Computed values

Task: estimate the r²SCAN result for KSbNO3F3 (space group No. 61).
Answer: average QTAIM atomic volume of K 19.7 Å³, average QTAIM atomic volume of Sb 17.4 Å³, average QTAIM atomic volume of N 5.6 Å³, average QTAIM atomic volume of O 14.6 Å³ and average QTAIM atomic volume of F 17.0 Å³

Task: estimate the r²SCAN result for PtScP (space group No. 62).
Answer: average QTAIM atomic volume of Sc 10.2 Å³, average QTAIM atomic volume of Pt 20.0 Å³ and average QTAIM atomic volume of P 17.2 Å³

Q: What does r²SCAN give for WTaC (space group No. 156)?
A: The average QTAIM atomic volume of Ta is 13.4 Å³, the average QTAIM atomic volume of W is 15.8 Å³ and the average QTAIM atomic volume of C is 10.0 Å³.

Task: estimate the r²SCAN result for BiSrO2Cl (space group No. 63).
Answer: average QTAIM atomic volume of Sr 18.1 Å³, average QTAIM atomic volume of Bi 21.3 Å³, average QTAIM atomic volume of O 14.5 Å³ and average QTAIM atomic volume of Cl 32.0 Å³